According to DFT-PBE, Ru$_5$Rh (No. 25) has a unit cell volume (Z = 2) of 165.6 Å³.
According to HSE12s+SOC, W$_2$Ag$_2$CuAl$_3$ (No. 99) has a conventional cell volume of 122.5 Å³, a number of atoms in the cell of 8 and a volume per atom of 15.31 Å³.
At the DFT-PBEsol level, Al7As6Sb (R3m) shows a unit cell volume (hexagonal axes, 42 atoms) of 995.1 Å³.
At the DFT-PBE level, La$_2$RuAlO$_6$ (No. 12) shows a unit cell volume of 239.0 Å³, a number of formula units Z of 2 and a volume per atom of 11.95 Å³.
At the GFN1-xTB (tight binding) level, cubic AlP shows a volume of the unit cell of 171.9 Å³ and a number of formula units Z of 4.
According to DFT-HSE06, Zn$_2$In$_2$S$_5$ (No. 160) has a unit cell volume (hexagonal axes) of 601.6 Å³, a number of atoms in the cell of 27 and a volume per atom of 22.28 Å³.
According to DFT-PBEsol, Nb$_2$WSi$_6$ (No. 21) has a cell volume V (Z = 2) of 252.0 Å³ and a volume per atom of 14.00 Å³.
According to DFT-r2SCAN, YAlSi (No. 189) has a cell volume V (Z = 3) of 175.2 Å³.